DFT results

* CuAuZr<sub>2</sub> in P4/mmm: r²SCAN ΔE<sub>f</sub> -0.31 eV atom⁻¹
* ZnCu<sub>2</sub>Pt in I-4m2: r²SCAN DOS at E<sub>F</sub> 0.25 per eV per atom
* CdBr<sub>2</sub>/MoSTe vdW heterojunction: HSE06 with r²SCAN's spin-orbit shift calculated band gap E<sub>g</sub> of the bottom layer 1.49 eV, calculated band gap E<sub>g</sub> of the top layer 4.38 eV
* SnPb<sub>3</sub>SeTe<sub>2</sub>S in C2: HLE16 (remark: doubtful: the cells may differ in a second way, such as a distortion that only some of them made, so their differences needn't come from the stated change) calculated energy gap 1.15 eV
* Ti5GaSb3 in P63/mcm, temperature: 300: Boltzmann equation in r²SCAN mean phonon Γ/ω at 300 K (r2SCAN BTE) 0.67 %, off-diagonal share of the lattice thermal conductivity at 300 K from r2SCAN Boltzmann transport 4.23 %
* Ti10CuSb5 in I422: r²SCAN N_3d(E<sub>F</sub>) of Ti in states/(eV·Ti atom) 0.93, N_3d(E<sub>F</sub>) of Cu in states/(eV·Cu atom) 0.16, N_5s(E<sub>F</sub>) of Sb in states/(eV·Sb atom) 0.007, N_5p(E<sub>F</sub>) of Sb in states/(eV·Sb atom) 0.064
* SnTi<sub>4</sub>C<sub>2</sub>Se in P-6m2, (11-20) surface, t<sub>film</sub> = 4.8 Å: LDA vacuum work function 4.07 eV
* ZrTiRh2 in P4/mmm: r²SCAN ρλ along the worst axis 10.5 ×10⁻¹⁶ Ω m²
* C4H11NO4 in P21: r²SCAN+rVV10 E<sub>hull</sub> 89 meV per atom, atomisation energy per atom 4.26 eV atom⁻¹, density 1.54 g/cm3
* SrFe(AsO4)2 in C2/m: r²SCAN+U second-order elastic constant C<sub>11</sub> 99.5 GPa, second-order elastic constant C<sub>12</sub> 40.6 GPa, second-order elastic constant C<sub>13</sub> 26.3 GPa, second-order elastic constant C<sub>22</sub> 198 GPa, second-order elastic constant C<sub>23</sub> 54.0 GPa, second-order elastic constant C<sub>33</sub> 109 GPa
* Pt<sub>2</sub>Ta in Cmcm: LDA mean density of states in a window of roughly ±0.2 eV centred on E<sub>F</sub> 0.416 states/eV per atom
* anatase hafnia: HSE06 calculated smallest direct band-gap energy E<sub>g</sub>,dir 6.39 eV, bandgap calculated with spin–orbit coupling (SOC) 6.12 eV, calculated min. direct gap (incl. SOC) 6.34 eV; vs measured: HfO2 (monoclinic, P21/c): band gap 5.8 eV; HfO2 (phase not stated): smallest direct gap 5.9 eV
* CoFeScP<sub>2</sub> in I-4m2: r²SCAN ε′(633 nm) 3.8, imaginary relative permittivity (2nk) at 633 nm 17
* Ba2SrNpO6 in P21/c: r²SCAN m<sub>e</sub>* at 17° from the (100) plane normal 22 m0
* EuPb<sub>2</sub>S<sub>3</sub> in P-3m1: r²SCAN+rVV10 europium site moment 6.79 μB
* Fe<sub>3</sub>B<sub>2</sub> in P4/mbm: a learned potential, quasi-harmonic to first order, on a structure that the potential relaxed and DFT didn't orientationally averaged coefficient of linear thermal expansion α at 300 K from a machine-learned interatomic potential 6.7 ×10⁻⁶ K⁻¹, MLIP-predicted mean CLTE, 300 K to 1000 K 8.0 ×10⁻⁶ K⁻¹, MLIP-predicted mode-averaged Gruneisen parameter at T = 300 K 1.24, thermal pressure coefficient αK_T at 300 K (MLIP) 4.56 MPa/K, a-axis CTE at 300 K (MLIP) 6.9 ×10⁻⁶ K⁻¹, linear thermal expansivity parallel to b at T = 300 K (machine-learned force field) 6.9 ×10⁻⁶ K⁻¹